Cu₂ZrP₂ (P-3m1), lattice parameters set to Cu₂ZrAs₂ values / HSE06 / lowest optical phonon at the zone centre (negative if imaginary) 88.30 cm⁻¹
ordered SnHgS₀.₅TeSe₀.₅ (Pm) / r2SCAN+rVV10 / lowest optical phonon at the zone centre (negative if imaginary) 16.52 cm⁻¹
FeCuP (P4/nmm) / PBEsol / lowest optical phonon at the zone centre (negative if imaginary) 76.52 cm⁻¹
CoAgTe₄ (P2/m) / HSE06 / lowest optical phonon at the zone centre (negative if imaginary) 60.09 cm⁻¹
CaMg₂NAs (P4/mmm) / PBEsol / lowest optical phonon at the zone centre (negative if imaginary) -64.73 cm⁻¹ / reflectance at 589 nm 36.05 % / refractive index at 589 nm 3.778 / extinction coefficient at 589 nm 0.895 / refractive index at 193 nm 1.425 / extinction coefficient at 193 nm 1.837
LaYNi₄Si₄ (Cmmm) / PET-OMat-S (machine-learned potential) / lowest optical phonon at the zone centre (negative if imaginary) 104.3 cm⁻¹
LuZrGe₄ (Pm) / r2SCAN / lowest optical phonon at the zone centre (negative if imaginary) 90.76 cm⁻¹
ordered InAl₀.₇₅Ga₀.₂₅O₃ (P-1) / PBEsol / lowest optical phonon at the zone centre (negative if imaginary) 92.77 cm⁻¹ / mean electronic relative permittivity 4.570 / long-wavelength refractive index (mean over directions) 2.138
Sr₂RuInO₆ (Fm-3m) / SevenNet-0 (machine-learned potential) (remark: not the ground state) / lowest optical phonon at the zone centre (negative if imaginary) -178.1 cm⁻¹
Ag2Ga2SeSTe2 (C2) / r2SCAN / lowest optical phonon at the zone centre (negative if imaginary) 24.70 cm⁻¹
Rh3Sn (Pm-3m) / PBEsol / lowest optical phonon at the zone centre (negative if imaginary) 124.6 cm⁻¹ / electron-phonon coupling constant λ 0.554 / electrons' mean free path at 300 K 3.796 nm
WZ GaAs, under biaxial strain of -3% in the (11-20) plane / HSE06 / lowest optical phonon at the zone centre (negative if imaginary) 53.35 cm⁻¹
LaOsSbO6 (P312) / optPBE-vdW / lowest optical phonon at the zone centre (negative if imaginary) 106.9 cm⁻¹
Hf3MoRu2 (P4/mmm) / PET-OMAD-S (machine-learned potential) / lowest optical phonon at the zone centre (negative if imaginary) 69.01 cm⁻¹
kesterite Cu₂ZnSnSe₄ (I-4) / r2SCAN / lowest optical phonon at the zone centre (negative if imaginary) 60.95 cm⁻¹
ordered Sn₀.₃Si₀.₇ (I-4m2), at 1.5 GPa / PBEsol / lowest optical phonon at the zone centre (negative if imaginary) 24.85 cm⁻¹